Computed values

K$_{2}$CdCl$_{2}$Br$_{2}$ in I4/mmm, on the lattice of Rb2CdCl2Br2 | PBE0 | computed minimum direct band gap: 4.865 eV
Co$_{2}$Pd$_{2}$Zn$_{3}$ in I4/mmm | r²SCAN | largest site-resolved magnetic moment: 1.93 Bohr magnetons | volume magnetization μ$_{0M}$: 0.46 T | Fermi-level spin polarization magnitude: 25 % | energy gain of the FM state over the most stable alternative spin configuration: 5 meV per magnetic atom
MgCd3Se4 in P-43m | self-consistent phonons (a learned potential corrected by r2SCAN+rVV10, on DFT's structure as the potential relaxed it when warm) | vibrational free energy F$_{vib}$ at T = 300 K (SCPH, r²SCAN-corrected ML potential): -44.2 meV per atom | volume at 300 K from SCPH with an r2SCAN-corrected machine-learned potential: 27.91 Å3/atom | σ^A (300 K, SCPH, r²SCAN+rVV10-corrected ML potential): 0.266
Cs$_{2}$Sn$_{2}$Cl$_{5}$I in Amm2 | r²SCAN | average volume per atom: 38 Å3/atom
Cs2PtCl4F2 in I4/mmm | r2SCAN+rVV10 | ΔH$_{f}$: -1.8 eV per atom
Cu$_{3}$MoO$_{3}$F$_{3}$ in R3 | r²SCAN | ⟨ħω_LO⟩: 33 meV
Na$_{2}$LiSb in P6$_{3}$/mmc | r2SCAN+rVV10 | EFG V$_{zz}$ (Na): -0.35 ×10²¹ V/m² | Na-site field-gradient asymmetry parameter: 0.00 | magnitude of the Na quadrupole coupling constant: 0.893 MHz | highest zero-field quadrupole resonance frequency of the Na nuclei: 0.446 MHz | EFG V$_{zz}$ (Li): 0.24 ×10²¹ V/m² | Li-site field-gradient asymmetry parameter: 0.00
zincblende Ge$_{0.5}$Si$_{0.5}$ in F$\bar{4}$3m, Ge-site Ba, in the growth that favours it most | r2SCAN with HSE06 band edges (remark: further charges may be stable) | formation energy with the Fermi level at midgap: 5.05 eV
Ti$_{3}$RhPdIn$_{3}$ in P$\bar{6}$ | r²SCAN | optical reflectivity R at 450 nm: 48 % | optical reflectivity R at 550 nm: 54 % | optical reflectivity R at 633 nm: 55 % | optical reflectivity R at 650 nm: 56 %
YMg$_{9}$Au$_{3}$ in C2/m | r²SCAN | ΔH$_{f}$: -0.4 eV per atom
Ag$_{4}$AuF$_{5}$ in Immm | r²SCAN | density of states at the Fermi level with spin-orbit coupling: 0.09 per eV per atom
Li10Zn4O9 in P42/nmc | r²SCAN | highest phonon frequency ω$_{max}$: 738 cm⁻¹ | maximum ω$_{LO}$(Γ): 737 cm⁻¹ | phonon band center: 393 cm⁻¹ | Θ$_{D}$ from the first moment of the phonon DOS: 754 K | largest gap in the vibrational density of states (VDOS): 0 cm⁻¹ | energy of zero-point lattice vibrations: 73.1 meV per atom
CuSnIrS4 in Imma, holes | r2SCAN+SOC (remark: The undoped crystal's own electrons and holes change the coefficient by 10 μV/K or more up to 10¹⁹ per cm³ at 900 K, and the second set's often at heavier doping and lower temperature too. Those values hang on the gap, and on giving electrons and holes the same relaxation time. r2SCAN usually makes a gap too narrow. HSE06 gives these bands a gap of 1.54 eV) | thermopower S with 1e+18 carriers/cm³ at 600 K: 674 μV/K | thermopower S with 1e+19 carriers/cm³ at 600 K: 477 μV/K | thermopower S with 1e+20 carriers/cm³ at 600 K: 281 μV/K | thermopower S with 1e+21 carriers/cm³ at 600 K: 106 μV/K
mercury(II) sulfate (HgSO$_{4}$) in Pmn2$_{1}$, n-type carriers | HSE06+SOC | thermopower S with 1e+18 carriers/cm³ at 300 K: -375 μV/K | thermopower S with 1e+19 carriers/cm³ at 300 K: -187 μV/K | thermopower S with 1e+20 carriers/cm³ at 300 K: -56 μV/K
Sc$_{2}$HfRu$_{3}$ in P$\bar{3}$m1 | r²SCAN | average volume per atom: 16 Å3/atom
C8H5NiS5 in P21 | HSE06 | computed minimum vertical gap between the valence and conduction bands: 1.39 eV